Calculated properties

With WC, we obtain for PbMg2CdZn2Se6 (space group Cm, monoclinic) a volume of the conventional unit cell (24 atoms) of 633.2 Å³.
With PBEsol, we obtain for VMoN2 (space group Pmm2, orthorhombic) a volume of the conventional unit cell of 36.63 Å³, a number of formula units Z of 1 and a volume per atom of 9.156 Å³.
Calculations on Ga4GeSb2Te (space group I-42m, tetragonal) with r2SCAN+rVV10 yield a volume of the conventional unit cell (Z = 2) of 437.0 Å³ and a volume per atom of 27.31 Å³.
With PBEsol, we obtain for Hf5Ni7Cu5Al3 (space group R3m) a volume of the conventional unit cell (hexagonal axes) of 817.2 Å³ and a number of atoms in the cell of 60.
With PET-MAD-S 1.6 (machine-learned potential), we obtain for YSc5S6 (space group C2/m) a volume of the conventional unit cell (24 atoms) of 439.3 Å³ and a volume per atom of 18.30 Å³.
With PBEsol, we obtain for LaNiAs (space group I41md) a volume of the conventional unit cell (12 atoms) of 238.5 Å³.
Calculations on Ta2SiC (space group P63/mmc, hexagonal) with SevenNet-0 (machine-learned potential) yield a volume of the conventional unit cell of 112.4 Å³ and a number of atoms in the cell of 8.
With rev-vdW-DF2, we obtain for PbSnSeTe (space group Amm2, orthorhombic) a volume of the conventional unit cell of 242.1 Å³ and a number of formula units Z of 2.
Calculations on MnFeB2 (space group Pmc21, orthorhombic) with r2SCAN yield a volume of the conventional unit cell of 66.48 Å³ and a number of formula units Z of 2.
With SevenNet-l3i5 (machine-learned potential), we obtain for SnAsTe3 (space group P21/m, monoclinic) (remark: doubtful: it relaxed to a cell whose proportions differ from the given one's by over 8%) a volume of the conventional unit cell of 332.9 Å³ and a number of formula units Z of 2.
With r2SCAN+rVV10, we obtain for Tl3La2NdTe6 (space group C2/m, monoclinic) a volume of the conventional unit cell (Z = 2) of 884.2 Å³ and a volume per atom of 36.84 Å³.
With r2SCAN+rVV10, we obtain for GeClI (space group Pnma, orthorhombic) a volume of the conventional unit cell (12 atoms) of 362.8 Å³.